Calculated properties

DFT (r2SCAN) run on ThBeSn [P6₃/mmc] finished: electrons per atom (filled shells, Sn 5p) = 2.6, band centre from the Fermi level (filled shells, Sn 5p) = -3.13 eV
r2SCAN+rVV10 run on C₁₀H₄N₂S₄ [P2₁/c] finished: distance to the next valence band = 0.00 eV
r2SCAN+rVV10 run on C₆H₆LiNO₄ [P2₁/c] finished: bulk over shear modulus = 2.87, longitudinal sound speed = 4.76 km/s, transverse sound speed = 2.32 km/s, mean sound speed = 2.61 km/s, Debye temperature = 370 K, minimum lattice thermal conductivity = 1.2 W/(m K)
DFT (r2SCAN) run on BaMgAg₄Zn₂ [R-3m] finished: permittivity at 633 nm (ε1) = -15, permittivity at 633 nm (ε2) = 7.8
r2SCAN+rVV10 run on (110) ScTeSe₄ surface [C2/m], terminated by half a layer of Te over Se finished: surface energy = 0.21 J/m2
DFT (r2SCAN) run on Ta₂RhNiCu₂Al₂ [P-4m2] finished: density of states within about 0.2 eV of the Fermi level = 0.315 states/eV per atom
hybrid DFT (HSE06) run on Ruddlesden–Popper Ba₃Sn₂O₇, lanthanum incorporated on the barium sublattice (La(Ba)), reduced coordinates (0, 0, 0.19), position 4e finished: transition level above valence band (+1/0) = 3.52 eV, transition level below conduction band (+1/0) = 0.02 eV
r2SCAN+rVV10 run on Aea2 Si2CN4(100) on Pmc21 ScAlN2(010) [wurtzite (10-10)], fit 2 finished: work of separation = 2.25 J/m², shortest distance across = 1.76 Å, interface dipole = 2.64 eV
DFT (r2SCAN) run on YSi3O2 [P-3m1] finished: volume = 16.4 Å³/atom
r2SCAN+rVV10 run on K₂PoCl₆ [P2₁/c] finished: electrons per atom (filled shells, K 3p) = 6.0, band centre from the valence band top (filled shells, K 3p) = -11.52 eV, electrons per atom (filled shells, Po 6p) = 2.5, electrons per atom (filled shells, Cl 3p) = 5.5, band centre from the valence band top (filled shells, Cl 3p) = -1.46 eV
PBEsol+DMFT run on (010) Sc₃FeC₄ surface [Immm], 8.6 Å slab finished: largest lasting moment of a d shell in the paramagnet = 1.179 μB, largest instantaneous moment of a d shell = 2.092 μB, mass enhancement of the quasiparticles = 1.603
DFT (r2SCAN) run on AgHfVO₅ [C2/c] finished: energy above hull = 33 meV/atom, cohesive energy = 6.07 eV/atom, density = 6.08 g/cm³, formation energy with spin-orbit coupling = -2.551 eV/atom
DFT (r2SCAN) run on BaLaMg₆ [Amm2] finished: calculated band gap = 0.00 eV
DFT (r2SCAN) run on (10-10) Zn₂Mn₂Nb₂O₉ surface [P-3c1] finished: surface energy = 0.94 J/m2
r2SCAN+rVV10 run on PbBi3 [R-3m] finished: bulk modulus = 50 GPa
DFT (r2SCAN) run on Nb3CoB7 [Cmcm] finished: mean Bader basin volume (Nb) = 11.8 Å³, mean Bader basin volume (Co) = 8.8 Å³, mean Bader basin volume (B) = 7.9 Å³
DFT (r2SCAN) run on La3PtCu3 [Imm2] finished: calculated band gap = 0.00 eV
r2SCAN+rVV10 run on Ba₂Ca₂As₂O [I4/mmm], 300 K finished: median speed (heat carriers along the worst direction) = 1.7 km/s, median lifetime (heat carriers along the worst direction) = 24 ps
PBE0 run on BeCuAlSe3 [Cm] finished: calculated smallest direct gap = 3.148 eV
r2SCAN, from the Fermi surface run on MgZr₄C₃ [R-3m] finished: mean plasma frequency = 2.64 eV
DFT (r2SCAN) run on orthorhombic perovskite BaPuO₃ finished: magnetisation = 0.55 T
hybrid DFT (HSE06) run on zinc-blende InP [F-43m], Be on In's site next to Be on In's site (remark: shallow levels aren't counted) finished: lowest stable charge = -2 e
WC run on (110) Zn₂SnO₄ surface [Cmmm], 14.4 Å slab (remark: doubtful: it includes the strain energy of another functional's geometry) finished: surface energy = 0.45 J/m2
hybrid DFT (HSE06) run on C₈H₁₀N₈O₂ [P2₁/c] finished: calculated band gap = 3.87 eV
r2SCAN+rVV10 run on Ag₂CuPTe₄ [I-4], 300 K finished: cubic forces at classical thermal displacements percent of harmonic = 26, four phonon percent of heat carrying phonons scattering = 25, tunnelling percent of conductivity = 23
vdW-DF-cx run on HgTl₂O [R3m] finished: volume = 23.7 Å³/atom
r2SCAN+rVV10 run on BaYAgTe₃ [Cmcm] finished: vibrational free energy (50 K) = 16 meV/atom, vibrational free energy (100 K) = 8 meV/atom, vibrational free energy (200 K) = -23 meV/atom, vibrational free energy (298 K) = -66 meV/atom, vibrational free energy (600 K) = -242 meV/atom, vibrational free energy (1000 K) = -535 meV/atom
DFT (r2SCAN) run on Co₂Mn₅S₈ [Cm] (remark: the magnetic order is undecided) finished: largest atomic moment = 4.09 μB, magnetisation = 0.26 T, lead of parallel spins over the best other order = -175 meV per magnetic atom
DFT (r2SCAN) run on RbIn₄I₅ [I4/m], +2.25% equibiaxial strain in (001), other strain components zero finished: calculated band gap = 2.17 eV
PET-MAD-S 1.6 (machine-learned potential) run on FeB-type TiSi [Pnma], (100) biaxial strain, ε = +0.8% finished: lowest optical phonon at the zone centre (negative if imaginary) = 161.8 cm⁻¹
r2SCAN+U run on VPO₄ [Pnma] finished: gap slope with pressure = -32.8 meV/GPa, calculated gap slope with log volume = 2.19 eV, calculated least direct gap slope with log volume = 1.88 eV, log moment slope with log volume = 0.05, hydrostatic bulk modulus = 66.9 GPa
DFT (r2SCAN) run on CoPtGe₄ [R-3m] finished: absorption of a small sphere in water (400 to 700 nm) = 13 μm²/μm³, absorption of a small sphere in water (700 to 1350 nm) = 5.5 μm²/μm³